r²SCAN+rVV10 gives BeZnTe₂ in Cm, No. 8 (at a temperature of 600 K) a lattice thermal conductivity (k_L) of 6.9 W/mK, an isotope-pure lattice thermal conductivity (LTC) of 7.1 W/mK, a lattice thermal conductivity of a polycrystal with 100 nm grains of 3.8 W/mK, a lattice thermal diffusivity α_L of 4.3 mm²/s, an isochoric volumetric heat capacity of 1.60 MJ/(m³ K) and a heat-capacity-weighted phonon–phonon linewidth in per cent of frequency of 1.7.
r2SCAN gives ZnTiSc₂ in P4/mmm, No. 123 a largest sphere-integrated spin magnetic moment of 1.21 Bohr magnetons.
PBEsol predicts that Mo₃As in Pm3̄n, No. 223 (keeping the Nb₃As lattice) has a lowest q = 0 optical phonon frequency ν_opt (minus sign if imaginary) of 57.07 cm-1, an electron-phonon coupling parameter of 1.273 and an average distance an electron travels between collisions at 300 K of 1.945 nm.
r²SCAN+rVV10 with HSE06 band edges gives N on the S site in SmCsSiS₄ in P2₁2₁2₁, No. 19 (4a site, fractional coordinates 0.11, 0.25, 0.85, growth limit where the defect forms most readily) a defect formation energy ΔH_D,q (q = +1, E_F = E_V) of 1.67 eV, a defect formation energy ΔH_D,q (q = 0, E_F = E_V) of 2.61 eV and a defect formation energy ΔH_D,q (q = -1, E_F = E_V) of 3.82 eV.
r2SCAN gives Ta₄Sr₃O₁₂ in Im3̄m, No. 229 a rigidity modulus of 109 GPa and an elastic modulus (E) of 276 GPa.
r²SCAN+rVV10 predicts that AgC2S2O6F6 in P-1 has a Pugh's ratio B/G of 2.42, a longitudinal sound velocity v_L of 2.98 km/s, a v_t of 1.54 km/s, an average sound velocity of 1.72 km/s, a Θ_D of 217 K and a minimum lattice thermal conductivity of 0.61 W/mK.
PBEsol predicts that PdPtFeMn in Imm2, No. 44 (keeping the MnFePtNi lattice) has an isotropic aggregate V_S of 2.974 km/s and a Debye temperature from elastic constants of 431.2 K.
r2SCAN predicts that BiSc2TaO8 in Cmmm has a high-frequency relative permittivity of 5.31, an ionic contribution to the dielectric constant of 23.3, an index of refraction (n) of 2.31, a birefringence of 0.363, a normal-incidence reflectivity from ε_∞ of 0.156 and an α_el of 20.9 Å³ per formula unit.
r2SCAN gives Sc4RhCu2Ag in R-3m a 4d-projected electron count per Ag site in the occupied bands of 9.7 and an Ag 4d-band center vs. E_F (occupied states) of -5.61 eV.
PBEsol gives Ga₂Ag₂SSe₃ in C2, No. 5 (+1.6% (001) biaxial strain) an energy difference ΔE with respect to the unstrained lattice of 2.812 meV/atom and a mean in-plane stress σ_∥ (positive = tensile) of 1.221 GPa.
TM gives Ga₃Al₅Rh₈ in P1, No. 1 (remark: doubtful: it includes the strain energy of another functional's geometry) an enthalpy of formation of -0.82 eV/atom.
r2SCAN gives GaPO₃Se in P1, No. 1 a bulk modulus B of 29 GPa.
HSE06 gives Li₂FeP₂O₈ in P1̄, No. 2 a theoretical band gap of 2.52 eV.
r2SCAN gives Mg8Ir2In in Cm an imaginary part of the dielectric constant due to interband transitions at 3 eV of 11 and an imaginary part of the dielectric constant due to interband transitions at 5 eV of 4.8.
HSE06 gives V on Al's site in amorphous AlN (remark: this method missed its lab check in oxides; a learned potential made the glass; only 2 of 6 sites gave a value) a site-to-site standard deviation of the vertical transition level (+1 → +2) relative to the valence band maximum of 0.10 eV and a site-to-site standard deviation of the vertical transition level (0 → -1) relative to the valence band maximum of 0.39 eV.
r2SCAN gives La₂NTeF in I4̄m2, No. 119 (at a temperature of 300 K) a phonon thermal conductivity in the a direction inside one 100 nm grain of 4.0 W/mK, an intragranular κ_lat along the b axis (grain size 100 nm) of 4.0 W/mK and a κ_L ∥ c (within one 100 nm grain) of 1.3 W/mK.
r2SCAN gives Ba2SnO4 in P21/m (at 4 GPa) (remark: without LO-TO splitting) an ω_max(Γ) of 695 cm-1.
r2SCAN gives Ru₃VY₂ in P6₃/mmc, No. 194 an enthalpy of formation of -0.35 eV/atom.
r²SCAN+U predicts that Fe₃NaO₅ in Pnnm, No. 58 has a net spin moment of 0.00 μ_B/atom.
r2SCAN predicts that AuZn5 in Cm has a 5d-projected electron count per Au site in the occupied bands of 9.8, an Au 5d-band center vs. E_F (occupied states) of -5.47 eV, a 3d-projected electron count per Zn site in the occupied bands of 10 and a Zn 3d-band center vs. E_F (occupied states) of -8.02 eV.
DD-RSH-CAM predicts that titanium orthosilicate (TiSiO₄) in Cmmm, No. 65 (+4.5% shear, axes [010] and [001]) has a theoretical lowest direct band-gap energy E_dir of 3.680 eV.
r²SCAN with spin–orbit coupling predicts that Hf2VZn in P4/mmm has a MCA constant of 5.20 MJ/m³ and a magnetocrystalline energy of 2.4 meV per magnetic atom.
r2SCAN predicts that ScZr2 in Cmcm has a ρ × λ (worst axis) of 26.8 ×10⁻¹⁶ Ω m².
HSE06 with spin–orbit coupling predicts that Cd2ZnSe3 in Imm2 has a σ/τ (undoped, 900 K) of 0.00021 ×10¹⁸ per Ω m s.
HSE06 gives a defect pair of F at an interstitial site and Sn on the Ge site in zinc-blende SiGe (alloy with ordered site occupancy) (remark: Sn_Ge(0) can rearrange into a lower defect; F_i can rearrange into a lower defect) a binding energy ((Sn_Ge–Fᵢ)′ from Sn_Ge× + Fᵢ′, positive means attraction) of 0.04 eV.
r²SCAN with HSE06 band edges predicts that a-HfSiO₄ covered by crystalline VYN₂, with 2 O/nm² at the interface (remark: a learned potential made the glass; doubtful) has a p-type barrier height of 4.97 eV.
r2SCAN gives Zn₅AuCa₆ in Cmmm, No. 65 a Re ε_r at 633 nm wavelength of -4.7 and a dielectric loss factor ε″ at 633 nm wavelength of 4.8.
r2SCAN predicts that FeMnTi₂ in P4/mmm, No. 123 has a volumetric mass density of 6.20 g/cm^3.
r²SCAN+rVV10 shifted to the HSE06 gap gives ZrNaCsSe₃ in Cmcm, No. 63 a refractive index along the a axis at 589 nm of 2.38, a RI at 589 nm (along b) of 2.38 and a RI at 589 nm (along c) of 2.71.
HSE06 predicts that NbTaCaO₄ in Pma2, No. 28 has a theoretical smallest direct gap of 2.22 eV.
HSE06 predicts that Crᵢ migration in β-trisilicon tetranitride (q=+2, unpaired electrons: 4) (remark: this method missed its lab check) has a migration barrier along [0 0 1] of 0.36 eV.
r2SCAN gives SnNa₅P₃ in P2₁/c, No. 14 (at a temperature of 300 K) a lattice thermal conductivity (k_L) of 0.79 W/mK, an isotope-pure lattice thermal conductivity (LTC) of 0.79 W/mK, a lattice thermal conductivity of a polycrystal with 100 nm grains of 0.73 W/mK, a lattice thermal diffusivity α_L of 0.46 mm²/s, an isochoric volumetric heat capacity of 1.72 MJ/(m³ K) and a heat-capacity-weighted phonon–phonon linewidth in per cent of frequency of 4.3.